{"compound": "bixbyite Y2O3", "system": "nitrogen dopant on an oxygen site neighboring a nitrogen dopant on an oxygen site", "method": "HSE06 hybrid DFT", "remark": "shallow levels aren't counted", "most negative stable charge state [e]": -2}
{"compound": "zircon-type HfSiO4", "system": "phosphorus dopant on a silicon site neighboring a boron dopant on a silicon site", "method": "HSE06 hybrid DFT", "remark": "some electrons of B_Si–P_Si(-4) may be the host's own; B_Si–P_Si(-4) may not be converged; shallow levels aren't counted", "most negative stable charge state [e]": -4}